DFT results

Crystal; Space group; System; Functional; Result
Ni19 Y5; R3̄m; -; r²SCAN; "plasma energy ħω_p 2.89 eV; Fermi velocity v_F (rms) 2.53 ×10⁵ m/s; bulk resistivity × electron mean free path 16.3 ×10⁻¹⁶ Ω m²; smallest intraband plasma frequency 2.35 eV; max. plasma freq. 3.13 eV; product of resistivity and electron mean free path along the most favourable axis 14.4 ×10⁻¹⁶ Ω m²"
Cs4 Sb2 Zn1; R3̄m; -; r2SCAN+rVV10; E_form -0.59 eV/atom
C1 N2 Sr1 Zr2; P3̄m1; -; r²SCAN; net spin moment 0.00 μB/atom
Ca1 La1 Sr2 Te4; P2/m; -; r2SCAN+rVV10; "light transmittance τ_v of a 10 nm layer 89 %; width of the hyperbolic frequency range 0.00 eV; mean ε2 over 800–2500 nm (interband only, no Drude term) 0.96"
L12 Fe₃Pt(110) slab; -; terminated by a half-occupied layer of Fe, with FePt beneath; r²SCAN; "sphere-integrated magnetic moment of the topmost iron atoms 3.11 Bohr magnetons; sphere-integrated magnetic moment of the topmost platinum atoms 0.42 Bohr magnetons"
Ga1 Se1; P6̄m2; -; r2SCAN+rVV10; "rms vibrational amplitude of gallium along a single axis at T = 0 K 0.045 Å; rms vibrational amplitude of selenium along a single axis at T = 0 K 0.043 Å"
Ni5 Rh2 W1; C2/m; -; r²SCAN; E_form -0.02 eV/atom
Ge1 N1 Y3; P4/mbm; -; GGA-PBEsol; "density ρ 5.78 g cm⁻³; decomposition energy ΔE_d (compound minus competing phases) 85 meV per atom; density of states at the Fermi level 0.81 per eV per atom"